Simulation summary

Compound	Symmetry	observed	Theory	Remark	Formation energy [eV per atom]
SrMg₂Rh₂	I4/mmm	-	LAK	-	-0.35
CsYIn2Br6	R3	-	WC	-	-1.62
CuTaO₃	C2/m	-	r²SCAN+U	-	-2.38
HgZnO₂	R3̄m	-	r2SCAN	-	-0.96
Ag₃Sn	P6₃/mmc	Ag3Sn (ε, Pmmn): formation enthalpy = -16.7 kJ/mol (298 K, nominal composition Ag0.744Sn0.256, tin solution calorimetry)	PBEsol	-	-0.05
Hf₂TiC₃	P3̄m1	-	r2SCAN	-	-1.01
Y₂ScGaN₄	Pmm2	-	r2SCAN	-	-1.50
Ni3Zn2B	C2/m	-	r2SCAN	-	-0.28
Mg2YGe2	I4/mmm	-	rSCAN	doubtful: it includes the strain energy of another functional's geometry	-0.50
Lu₃ScNb₄Si₄	I4mm	-	HSE06	doubtful: it includes the strain energy of another functional's geometry	-0.72
Y₃Ni₃Sb₄	I4̄3d	-	r2SCAN	-	-0.88
cubic Mg₂Sn	-	formation enthalpy = -18.3 kcal/mol, or -0.265 eV/atom (298 K)	r²SCAN+rVV10	-	-0.26